At the r2SCAN level, glassy molybdenum-aluminum-boron (46 at.% Mo, 20 at.% Al and 34 at.% B) (remark: a learned potential made the glass) shows a density of 7.13 g cm⁻³.